DFT results

compound; space group; functional; mean Bader basin volume (La) [Å³]; mean Bader basin volume (Pt) [Å³]; mean Bader basin volume (Cu) [Å³]; mean Bader basin volume (Al) [Å³]
La2Pt4CuAl3; P-4m2; r²SCAN; 20.9; 28.5; 14.0; 7.3